First-principles data

cubic Laves phase LuAl$_{2}$ (Fd$\bar{3}$m, No. 227) by r2SCAN → median phonon energy weighted by contribution to the resistivity at 77 K 13 meV
Bi1 Pd1 Se1 (P2$_{1}$3, No. 198) by r2SCAN → median phonon energy weighted by contribution to the resistivity at 77 K 10 meV